Simulation summary

monoclinic VTaH (Cm) was studied in PBEsol, where its unit cell volume (Z = 2) equals 66.45 Å³ and its volume per atom equals 11.07 Å³. GdCu3O6 (C2/m) was studied in r²SCAN, where its cell volume (Z = 2) equals 262.2 Å³ and its volume per atom equals 13.11 Å³. Cs5Ag2PO4 (P-42m) was studied in r²SCAN, where its unit cell volume equals 360.5 Å³ and its number of formula units Z equals 1. orthorhombic Cs2Se (Pnma) was studied in r2SCAN+rVV10, where its unit cell volume equals 513.0 Å³ and its number of formula units Z equals 4. monoclinic Ti4K2O9 (C2/m) was studied in HSE06, where its volume of the conventional unit cell (60 atoms) equals 802.2 Å³. tetragonal Th2Y2TlO6 (I4/mmm) was studied in r²SCAN, where its conventional cell volume equals 377.7 Å³ and its number of formula units Z equals 2. trigonal AlGa2SbAs2 (P3m1) was studied in PBEsol, where its unit cell volume (6 atoms) equals 149.3 Å³. Ca4Co4BC3 (I4mm) was studied in PBEsol, where its conventional cell volume (24 atoms) equals 369.3 Å³.